First-principles data

Li3MoO3F3 (R3, no. 146) was studied in PET-OMAD-S (machine-learned potential), where its volume of the conventional unit cell (hexagonal axes) equals 306.7 Å³ and its number of atoms in the cell equals 30.

Within PBE, Mn3Ni6InGa2 (P-3m1, no. 164) is found to have a cell volume (12 atoms) of 153.5 Å³ and a volume per atom of 12.79 Å³.